| Crystal | Symmetry | System | Method | Remark | Result |
|---|---|---|---|---|---|
| TiMo3Se8 | Pmm2 | point defect P_{Se} (site 3 of 4), 1 of 16 replaced | HSE12 | - | near-Fermi-level density of states (DOS, window half-width ≈ 0.4 eV) 0.208 states/eV per atom |
| SrAg7Zn5 | Imm2 | - | r2SCAN | - | minimum Zn–Zn interatomic distance 2.60 angstrom; distance between the nearest silver and zinc atoms 2.68 angstrom; minimum Ag–Ag interatomic distance 2.79 angstrom; distance between the nearest strontium and silver atoms 3.26 angstrom |
| ScZrPt2 | Amm2 | - | r2SCAN | - | abs(C_Q) for Zr 1.91 MHz; Zr NQR frequency ν_NQR (highest line) 0.563 MHz |
| Na2Ga2GeO6 | C2/m | point defect Ga_{Na} | r2SCAN with HSE06 band edges | further charges may be stable | luminescence band width at 300 K for capture of a hole by the defect with charge 0 0.68 eV |
| IrAuSn2 | P-3m1 | - | r2SCAN | - | critical temperature for superconductivity with Coulomb parameter μ* = 0.10 1.0 K; critical temperature for superconductivity with Coulomb parameter μ* = 0.16 0.29 K |
| Ba3SrNb2O9 | P63/mmc | electrons as charge carriers | r2SCAN + SOC | - | thermopower at 900 K for a doping level of 1e+18 cm⁻³ -790 μV K⁻¹; thermopower at 900 K for a doping level of 1e+19 cm⁻³ -592 μV K⁻¹; thermopower at 900 K for a doping level of 1e+20 cm⁻³ -393 μV K⁻¹; thermopower at 900 K for a doping level of 1e+21 cm⁻³ -197 μV K⁻¹ |
| Rb3La3NpS8 | R-3m | - | r2SCAN+rVV10 | - | occupation n_5f per Np atom 3.9; occupied Np 5f band centre relative to the VBM -0.80 eV; occupation n_3p per S atom 4.8; occupied S 3p band centre relative to the VBM -1.87 eV |
| C9H13Cl2N3O | P-1 | - | r2SCAN+rVV10 | - | electron DOS mass m_de 6.7 m0; N_C (300 K) 4.3e+20 per cm³; energy distance from the lowest conduction band to the next 0.26 eV; hole effective mass 3.4 m0; effective hole mass for density of states calculations 4.9 m0; N_v at 300 K 2.7e+20 per cm³ |